{"formula": "PtB3", "sg": "I4/mmm", "xc": "PBE", "unit cell volume [Å³]": 164.6, "number of atoms in the cell": 16}
{"formula": "SrBiO3", "sg": "R3", "xc": "r2SCAN", "conventional cell volume (hexagonal axes, Z = 6) [Å³]": 492.9}
{"formula": "Mg31Ru32GeP32", "sg": "Cm", "xc": "PBEsol", "cell volume V (192 atoms) [Å³]": 2776}
{"formula": "CsFe2Bi2", "sg": "I4/mmm", "xc": "PBEsol", "volume of the unit cell (Z = 2) [Å³]": 252.4, "volume per atom [Å³]": 25.24}
{"formula": "LaMgCu17", "sg": "R3m", "xc": "r2SCAN", "cell volume V (hexagonal axes, 57 atoms) [Å³]": 764.4, "volume per atom [Å³]": 13.41}
{"formula": "CaAl4", "sg": "I4/mmm", "xc": "r2SCAN", "cell volume (Z = 2) [Å³]": 210.3, "volume per atom [Å³]": 21.03}
{"formula": "CrFe2", "sg": "P-3m1", "xc": "PBEsol", "unit cell volume (3 atoms) [Å³]": 32.56, "volume per atom [Å³]": 10.85}
{"formula": "BaZn3Ga", "sg": "I4mm", "xc": "OFR2", "conventional cell volume (Z = 2) [Å³]": 212.2}